Calculated properties

At the r2SCAN meta-GGA level, Rb<sub>2</sub>GeBr<sub>4</sub> [P2<sub>1</sub>/m] shows a unit-cell volume of 515.8 Å³, a number of atoms in the cell of 14 and a volume per atom of 36.84 Å³.
According to SevenNet-0 (machine-learned potential), LiZn5O3F5 [R3m] has a unit-cell volume (hexagonal axes, Z = 3) of 502.7 Å³ and a volume per atom of 11.97 Å³.
At the r2SCAN+rVV10 level, PtSe<sub>2</sub>Cl<sub>2</sub> [C2/m] shows a unit-cell volume of 227.2 Å³ and a number of formula units Z of 2.
At the rev-vdW-DF2 level, calcium dicarbide [P4<sub>2</sub>/mnm] shows a unit-cell volume of 101.9 Å³ and a number of atoms in the cell of 6.
At the r2SCAN meta-GGA level, pentaniobium trisilicide [I4/mcm] shows a unit-cell volume of 515.5 Å³ and a number of atoms in the cell of 32.
According to HSE06+D3(BJ), InSnS<sub>3</sub> [P-31m] has a unit-cell volume (Z = 2) of 233.4 Å³.
According to r2SCAN meta-GGA, Ga4NbO8 [C2/m] has a unit-cell volume of 298.7 Å³ and a number of atoms in the cell of 26.
According to r2SCAN meta-GGA, Zr<sub>35</sub>Ti<sub>36</sub>MnAl<sub>36</sub> [R-3m] has a unit-cell volume (hexagonal axes, Z = 3) of 5984 Å³.
According to DFT (PBEsol), In3Cu5O4 [Cm] has a unit-cell volume (Z = 2) of 372.9 Å³.
At the r2SCAN meta-GGA level, Hf<sub>3</sub>Be<sub>5</sub>Si [P-6m2] shows a unit-cell volume of 119.9 Å³ and a number of formula units Z of 1.
According to r2SCAN+D3(BJ), rock-salt indium mononitride [Fm-3m] has a unit-cell volume (Z = 4) of 99.77 Å³.
According to HSE06 hybrid DFT, W<sub>3</sub>VSi<sub>2</sub>C<sub>6</sub> [P3m1] has a unit-cell volume (Z = 1) of 139.3 Å³.
At the HISS level, TiNbPtAl<sub>5</sub> [Pmm2] shows a unit-cell volume (8 atoms) of 123.7 Å³.
At the DFT (PBEsol) level, CsKNa<sub>2</sub>TeSe [Pm] shows a unit-cell volume of 404.8 Å³ and a number of formula units Z of 2.
At the r2SCAN meta-GGA level, LaTaN<sub>2</sub>O [Fmmm] shows a unit-cell volume of 526.0 Å³ and a number of formula units Z of 8.
At the PBEsol+D3(BJ) level, Ca<sub>4</sub>N<sub>2</sub>ClI [R-3m] shows a unit-cell volume (hexagonal axes) of 465.9 Å³ and a number of atoms in the cell of 24.